| formula | space group | case | functional | calculated band-gap bowing [eV] |
|---|---|---|---|---|
| PbSeS (S fraction 0.622) | Fm-3m | random mixed crystal | DFT-HSE06 | 0.00 |